Simulation summary

Calculations on TmCuIn (P-62m) with r2SCAN meta-GGA yield a density of electronic states at εF of 0.34 per eV per atom. Calculations on NaAgAl2S4 (I-42m) with r2SCAN meta-GGA yield an Ag 4d orbital occupancy per atom of 9.9, a centre of gravity of the occupied Ag 4d states with respect to the top of the valence band of -2.76 eV, an Al 3p orbital occupancy per atom of 1.6, a S 3p orbital occupancy per atom of 4.9 and a centre of gravity of the occupied S 3p states with respect to the top of the valence band of -2.58 eV. With r2SCAN+rVV10, we obtain for Pd4InSb12 (Im-3) a density of states at the Fermi level with spin-orbit coupling of 0.53 per eV per atom. Calculations on alpha-MnMoO4-type CrVO4 (C2/m) with r2SCAN+U yield a centroid of the Cr-projected phonon DOS of 307 cm-1, a centroid of the V-projected phonon DOS of 420 cm-1 and a centroid of the O-projected phonon DOS of 456 cm-1. Calculations on the (3 3 -2) facet of LiMg2GeP3 (Cc) with r2SCAN meta-GGA yield a surface energy σ of 0.7 J m⁻². Calculations on Ga4N3As (P3m1) (+1.5% uniaxial strain along [1-100]) with HSE06 hybrid DFT yield a density of states N(E) averaged over approximately EF ± 0.2 eV of 0.055 states/eV per atom, an E_strain of 2.057 meV per atom and a longitudinal stress in uniaxial tension (+) or compression (−) of 3.056 GPa. With r2SCAN meta-GGA, we obtain for Y2MgHfN (P4/mmm) a resistivity–mean free path product along the worst axis of 15.8 ×10⁻¹⁶ Ω m². Calculations on CsKCo2Cl8 (P-1) with r2SCAN+U+rVV10 yield an electron effective mass m* of 43.00 m_e.